compound; symmetry; method; result
Ti2FeRh; #123; DFT (r2SCAN); total magnetic moment per atom 0.16 Bohr magnetons per atom
MnSn2O6; #136; r²SCAN+U; "maximum local magnetic moment 2.66 Bohr magnetons; magnetic polarization J 0.35 T; energy advantage of parallel spin alignment over the best alternative arrangement 4 meV per magnetic atom"